K4FeSe4 in P42/nmc by r²SCAN+rVV10 -> worst-axis ρ0λ 239 ×10⁻¹⁶ Ω m², spin polarization of the current 100 %
CaScMg2Pd4 in R-3m by r²SCAN -> unscreened plasma frequency 5.69 eV, RMS Fermi velocity 7.33 ×10⁵ m/s, figure of merit ρ0λ 11.4 ×10⁻¹⁶ Ω m², minimum unscreened plasma frequency 5.19 eV, largest intraband plasma frequency 5.92 eV, ρ × λ (best axis) 10.6 ×10⁻¹⁶ Ω m²
Bi2Te3 on BiTeCl by r²SCAN+rVV10 (remark: unreliable, as it has next to no gap) -> interfacial binding energy (Eb) 10.57 meV Å⁻², interfacial distance 3.438 Å
SrGe7P12 in R-3 by r²SCAN shifted to the HSE06 gap -> calculated optical absorption onset relative to Eg 0.15 eV, energy at which direct absorption first reaches 10 per micrometre 2.27 eV, coefficient of direct absorption for 589 nm light 4.9 per μm, ideal PCE at 0.5 μm absorber thickness (direct transitions only) 24.9 %
CaNiSn3 in I4mm by MACE-MPA-0 (machine-learned potential) -> formation energy per atom -0.38 eV/atom
(22-1)-oriented LiCa7V8O16 surface in C2/m by r²SCAN -> surface energy σ 1.51 J m-2
V3W3Sn2 in R32 by r²SCAN -> V 3d partial density of states at the Fermi level per eV per V atom 0.74, W 5d partial density of states at the Fermi level per eV per W atom 0.35, Sn 5s partial density of states at the Fermi level per eV per Sn atom 0.007, Sn 5p partial density of states at the Fermi level per eV per Sn atom 0.045
SrLaAsSe in R3m, evaluated at temperature T = 600 K by r²SCAN+rVV10 -> cubic force at classical thermal amplitudes (% of harmonic) 25, four-phonon percentage of the total scattering rate of heat-carrying phonons 21, coherences' conductivity κC as a percentage of total lattice thermal conductivity 2
EuAg4Sb2 in R-3m by r²SCAN -> reflectance at 450 nm 44 %, reflectance at 550 nm 48 %, reflectance at 633 nm 50 %, reflectance at 650 nm 50 %
ScMg2Zn in F-43m by r²SCAN -> volume 19.6 Å³/atom
CaIn2UTe4 in P2/m by r²SCAN+rVV10 -> μ_0M_s 0.096 T, spin polarization ratio at the Fermi level 72 %
strontium gallate (SrGa2O4) in P21/c, N_O defect, Wyckoff 4e, x = 0.45, y = 0.14, z = 0.47 by r²SCAN with HSE06 band edges -> unpaired electron count at charge +3 0.00, unpaired electron count at charge +2 1, unpaired electron count at charge +1 0.00, unpaired electron count at charge 0 1, unpaired electron count at charge -1 0.00
CaSi2B2O8 in Pnma by r²SCAN shifted to the HSE06 gap -> refractive index in the long-wavelength limit 1.62, high-frequency dielectric constant 2.61, optical constant n at 589 nm 1.63, birefringence in the long-wavelength limit 0.002, optical anisotropy Δn (589 nm) 0.002, Abbe no. 89; vs lab value: refractive index 1.633 (danburite, at 589 nm), size of the birefringence 0.006 (danburite, single crystal, at 589 nm)
C6H2N14O4 in P21/c by r²SCAN+rVV10 -> calculated energy gap 2.51 eV
RbAc(HF2)2F2 in C2/c by HSE -> calculated energy gap 8.90 eV
NpSn2Cl8 in C2/m by r²SCAN+rVV10 -> chlorine 3p occupation number per atom 5.3, VBM-referenced center of mass of the occupied Cl 3p partial DOS -2.51 eV
anti-CdI2-type silver subfluoride by r²SCAN -> (1/ρ)(dρ/dT) at 300 K 0.36 % per K, ρ(77 K) 2.8 μΩ·cm, ρ_wire (8 nm, 300 K, best of three axes) 27 μΩ·cm, electronic mean free path λ at T = 300 K weighted by contribution to the current 16 nm, Drude relaxation time at 300 K 14 fs, Wiedemann–Franz estimate of κe at T = 300 K 48 W/(m K)
technetium tribromide (TcBr3) in Pmmn, W_Tc defect, W doping level: 25% by rVV10 -> mean density of states in a window of roughly ±0.4 eV centred on EF 0.814 states/eV per atom
murchisite (Cr5S6) in P-31c by HSE -> calculated energy gap 0.00 eV
W3O5(PO4)2 in P-1 by r²SCAN+rVV10 -> formation energy per atom -2.34 eV/atom
SrRh in I41/amd by r²SCAN (remark: the magnetic order is undecided) -> maximum atomic magnetic moment μ_max 0.31 μ_B, μ_0M_s 0.06 T, modulus of the electron spin polarization P(EF) 16 %, energy of the lowest non-ferromagnetic order relative to the ferromagnetic state 1 meV per magnetic atom
Ni2Cu8Au in C2/m by r²SCAN -> average atomic basin volume of nickel from Bader analysis 11.4 Å^3, average atomic basin volume of copper from Bader analysis 11.2 Å^3, average atomic basin volume of gold from Bader analysis 17.6 Å^3
GaAl3P3Bi in R3m by r²SCAN -> average electron effective mass 0.25 m_0
TiW in P4/nmm by GGA-PBEsol -> frequency of the lowest Γ-point optical mode (negative values denote imaginary frequencies) 126.5 cm^-1